Simulation summary

trigonal Sn₃Sb₂Se₆ [P3̄] by r2SCAN+rVV10 → unit-cell volume 320.9 Å³, number of formula units Z 1
cubic Mg-Cd compound MgCd₂ [Fd3̄m] by r²SCAN → unit cell volume 529.0 Å³, number of atoms in the cell 24
Cr7Ir [P4/mmm] by PBEsol (remark: doubtful) → conventional cell volume 93.28 Å³, number of atoms in the cell 8
rhombohedral thallium indium sulfide (TlInS₃) [R3m] by vdW-DF → unit cell volume (hexagonal axes, 15 atoms) 387.6 Å³, volume per atom 25.84 Å³
rhombohedral Ag-Al compound Ag₄Al₃ [R3̄m] by PBEsol → unit cell volume (hexagonal axes) 343.9 Å³, number of formula units Z 3, volume per atom 16.38 Å³
tetragonal sodium aluminum oxide (NaAlO₂) [I4̄2d] by HSE06 → unit cell volume (16 atoms) 195.3 Å³, volume per atom 12.21 Å³
tetragonal Ti-Mo-Ga compound Ti₂MoGa₂ [P4/mbm] by SevenNet-0 (machine-learned potential) → cell volume (Z = 2) 160.2 Å³
tetragonal rubidium chromium fluoride (RbCrF₄) [P4/mbm] by r2SCAN+U+rVV10 → volume of the conventional unit cell (Z = 2) 175.0 Å³
tetragonal lithium neodymium antimonide (LiNdSb₂) [P4/nmm] by r²SCAN → unit cell volume 206.4 Å³, number of formula units Z 2
TaMoN2 [R-3m] by PBE → cell volume V (hexagonal axes, 12 atoms) 126.3 Å³
hexagonal lead tungsten selenide (PbW₁₇Se₃₆) [P6̄m2] by r2SCAN+rVV10 → unit-cell volume (Z = 1) 1140 Å³
monoclinic Sc₆Fe₃Zn₃BC₂ [C2/m] by SevenNet-l3i5 (machine-learned potential) → volume of the unit cell (30 atoms) 470.4 Å³
rhombohedral lithium actinium tantalum oxide (LiAc₂TaO₆) [R3̄] by PBE0 → unit-cell volume (hexagonal axes) 397.5 Å³, number of atoms in the cell 30
monoclinic Ag₂SiSe₃ [Cm] by r²SCAN → unit cell volume (12 atoms) 295.6 Å³, volume per atom 24.64 Å³
LiBiO3 [R-3c] by PBE → volume of the conventional unit cell (hexagonal axes) 372.1 Å³, number of atoms in the cell 30, volume per atom 12.40 Å³
cubic La-Cu compound LaCu [Pm3̄m] by r²SCAN → unit cell volume (Z = 1) 48.52 Å³